1. Rh2FeGe [#225]: EV93 (remark: another spin order may be lower) magnetic moment per formula unit 3.59 μB
2. RbTi3O5N [Immm]: r2SCAN+rVV10 magnetic moment per formula unit 0.00 μB
3. Ni6FePt [#225]: GGA-PBEsol (remark: another spin order may be lower) net moment 6.89 μB/formula unit
4. scandium monotelluride (ScTe) [#225]: r2SCAN+rVV10 magnetic moment per formula unit 0.00 μB